compound & symmetry & system & method & result \\
\hline
Ni$_{3}$Sn & I4/mmm & (110) in-plane biaxial strain of -3%, no out-of-plane cell relaxation & PET-MAD-S 1.6 (machine-learned potential) & lowest optical phonon at the zone centre (negative if imaginary) 176.1 cm⁻¹ \\
CuYGe & P63mc & - & PET-OMAD-S (machine-learned potential) & lowest optical phonon at the zone centre (negative if imaginary) 95.01 cm⁻¹ \\
In2NP & R3m & - & PBEsol & lowest optical phonon at the zone centre (negative if imaginary) 39.74 cm⁻¹ \\
CaPb2SnTe4 & P2/m & - & PBEsol & lowest optical phonon at the zone centre (negative if imaginary) 27.44 cm⁻¹ \\
ZnZrPbO5 & P-1 & - & PBEsol & lowest optical phonon at the zone centre (negative if imaginary) 59.35 cm⁻¹ \\
ICl3 & P-1 & - & PBEsol+D3 & lowest optical phonon at the zone centre (negative if imaginary) 59.56 cm⁻¹ \\
PbPO$_{2}$Br & I4mm & - & PBEsol & lowest optical phonon at the zone centre (negative if imaginary) -530.0 cm⁻¹; mean electronic relative permittivity 9.298; long-wavelength refractive index (mean over directions) 3.049 \\
ordered In$_{0.4}$Al$_{0.6}$N & R-3m & - & r²SCAN & lowest optical phonon at the zone centre (negative if imaginary) 91.25 cm⁻¹; mean lattice thermal conductivity at 300 K 11.67 W/(m K); lattice thermal conductivity across the c axis at 300 K 12.91 W/(m K); lattice thermal conductivity along the c axis at 300 K 9.175 W/(m K); mean lattice thermal conductivity at 300 K with a single isotope of each element 11.68 W/(m K) \\
Cs$_{4}$Cu$_{3}$Ag & Pmm2 & under biaxial strain of +1% in the (001) plane & PBEsol & lowest optical phonon at the zone centre (negative if imaginary) 16.04 cm⁻¹ \\
ZrTa2CN2 & I4mm & - & PET-MAD-S 1.6 (machine-learned potential) & lowest optical phonon at the zone centre (negative if imaginary) 99.37 cm⁻¹ \\
LaIrH$_{6}$ & R-3m & under biaxial strain of -1.2% in the (11-20) plane & PBEsol & lowest optical phonon at the zone centre (negative if imaginary) 76.75 cm⁻¹; mean electronic relative permittivity 7.506; long-wavelength refractive index (mean over directions) 2.740 \\
Ag$_{2}$TiSe$_{3}$ & Imm2 & - & PBEsol & lowest optical phonon at the zone centre (negative if imaginary) 31.76 cm⁻¹ \\